First-principles data

C3H9F6N3O2V2 [P2221] | r2SCAN+U+rVV10 | maximum spin moment within an atomic sphere: 0.73 μ_B | total energy of the lowest non-AM ordering minus that of the lowest AM ordering: -8.8 meV per magnetic atom
AlV4Zn [P4/mmm] | DFT (r2SCAN) | maximum spin moment within an atomic sphere: 1.24 μ_B